First-principles data

Q: What does r2SCAN give for Sc2O2Se (P63/mmc)?
A: The electron effective mass m* is 0.80 m0.

Task: estimate the PBEsol result for UPd2Si2 (I4/mmm).
Answer: bulk resistivity at room temperature 65.0 μΩ-cm

Task: estimate the r2SCAN result for NdPS4 (I41/acd).
Answer: V_zz at the P nucleus -0.31 ×10²¹ V/m² and EFG asymmetry (P) 0.79

Q: What does r2SCAN give for Y12O12C4N8TeSe (P2/m)?
A: The shear elastic modulus is 32 GPa and the Young's modulus (Y) is 88 GPa.